[DFT-PBEsol] CuPt-ordered InGaSb2 (R3m): unit cell volume (hexagonal axes) = 378.9 Å³, number of formula units Z = 3
[DFT (r2SCAN)] hexagonal Ti20Si5B32 (P-62m, #189): unit cell volume (Z = 1) = 540.9 Å³
[r²SCAN+U] monoclinic KCrF5 (C2/c, #15): unit cell volume = 403.5 Å³, number of atoms in the cell = 28
[DFT-PBEsol] NaSbSe2 (R-3m): unit cell volume (hexagonal axes) = 304.4 Å³, number of atoms in the cell = 12
[r²SCANh] rhombohedral Ti2TaP6TeO24 (R3, #146): unit cell volume (hexagonal axes, Z = 6) = 2734 Å³
[hybrid DFT (HSE06)] cubic Sn3P4 (P-43m, #215): unit cell volume (7 atoms) = 174.9 Å³
[MACE-MPA-0+D3(BJ) (machine-learned potential)] ilmenite-type lithium niobate (R-3, #148): unit cell volume (hexagonal axes) = 338.7 Å³, number of atoms in the cell = 30
[DFT-PBEsol] tetragonal Ba2SrSiO5 (I4/mcm, #140): unit cell volume = 565.0 Å³, number of formula units Z = 4
[r²SCAN+rVV10] In2SeS2 (Cm): unit cell volume (Z = 2) = 236.2 Å³
[hybrid DFT (HSE06)] trigonal AuSnSb (P3m1, #156): unit cell volume = 74.57 Å³, number of formula units Z = 1, volume per atom = 24.86 Å³
[DFT-PBEsol] CoNiAlIn (I4/mmm): unit cell volume = 212.0 Å³, number of formula units Z = 4
[DFT (LDA)] ScSbSe2Te (R3m): unit cell volume (hexagonal axes) = 389.8 Å³, number of atoms in the cell = 15
[DFT (r2SCAN)] CuCd2GaS4 (Cm): unit cell volume (Z = 2) = 349.9 Å³
[PET-OMat-S (machine-learned potential)] cubic NbIrSi (F-43m, #216): unit cell volume (12 atoms) = 211.2 Å³
[rev-vdW-DF2] rhombohedral GeSn6C7 (R3m, #160): unit cell volume (hexagonal axes, Z = 3) = 666.6 Å³, volume per atom = 15.87 Å³
[DFT-PBE] orthorhombic TiVSiGe (Pmm2, #25): unit cell volume = 118.3 Å³, number of atoms in the cell = 8